Simulation summary

Crystal, Symmetry, Functional, Result
YbAcON, Pca21, r2SCAN shifted to the HSE06 gap, theoretical absorption threshold measured from the band-gap energy 0.03 eV; absorption threshold for vertical transitions at α = 10 μm⁻¹ 1.20 eV; coefficient of direct absorption for 589 nm light 31 per μm; maximum theoretical PV efficiency for a 0.5-micrometer-thick absorber (direct absorption only) 26.9 %
tetragonal K2AgMgF6, P4/mmm, r2SCAN shifted to the HSE06 gap, theoretical absorption threshold measured from the band-gap energy 0.01 eV; absorption threshold for vertical transitions at α = 10 μm⁻¹ 2.01 eV; maximum theoretical PV efficiency for a 0.5-micrometer-thick absorber (direct absorption only) 22.5 %